Computed values

Formula; Space group; Functional; Result
tetragonal CdZnHg2Te4; P-42m, no. 111; CHGNet 0.3.0 (machine-learned potential); "unit cell volume 278.8 Å³; number of atoms in the cell 8"
ScMgMn2Ni8; P-4m2; r²SCAN; "cell volume (Z = 1) 150.7 Å³; volume per atom 12.56 Å³"
tetragonal Cs3NaGe9; P4, no. 75; r²SCAN; "volume of the unit cell 519.1 Å³; number of atoms in the cell 13"
tetragonal SrMnIrGe2; I-4m2, no. 119; r²SCAN; "unit-cell volume 191.8 Å³; number of formula units Z 2"
tetragonal ScTa2C3; I4/mmm, no. 139; GGA-PBEsol; "cell volume V 133.9 Å³; number of formula units Z 2"
monoclinic TiTaSi4; P21/m, no. 11; DFT-LDA; "unit cell volume 169.0 Å³; number of formula units Z 2"
orthorhombic Cs2SnBrCl3I2; Fmm2, no. 42; r2SCAN+D3(BJ); "conventional cell volume (Z = 4) 1308 Å³; volume per atom 36.33 Å³"
rhombohedral Mo4Te3; R-3m, no. 166; PET-OMAD-S (machine-learned potential); conventional cell volume (hexagonal axes, 21 atoms) 398.1 Å³
cubic Cs3ScF6; Fm-3m, no. 225; PET-MAD-S 1.6 (machine-learned potential); unit cell volume (Z = 4) 885.9 Å³
Cs2BeVF6; Pmc21; r2SCAN+U; cell volume V (Z = 2) 377.2 Å³
monoclinic In8TeSeS2; Cm, no. 8; r²SCAN; "cell volume V 650.5 Å³; number of atoms in the cell 24; volume per atom 27.11 Å³"
orthorhombic Y4BiTe3; Cmmm, no. 65; HSE; "cell volume 471.7 Å³; number of atoms in the cell 16; volume per atom 29.48 Å³"
SmScO3; Pnma; vdW-DF2; "cell volume 270.4 Å³; number of atoms in the cell 20"
Ta4ReWMnCu; Pmm2; GGA-PBEsol; "conventional cell volume 368.1 Å³; number of atoms in the cell 24"
Cu2HgSiSe4; I-42m; HSE; "unit cell volume 364.7 Å³; number of atoms in the cell 16; volume per atom 22.79 Å³"
orthorhombic Cr2CoC; Pnma, no. 62; MACE-MPA-0 (machine-learned potential); "unit cell volume (Z = 4) 148.4 Å³; volume per atom 9.275 Å³"